Computed values

Formula, Space group, Functional, Net magnetic moment [μB/atom]
CsCu2OsCl8, C2/m, r2SCAN+rVV10, 0.2
Li2AgTaTe4, P-42m, r²SCAN, 0.0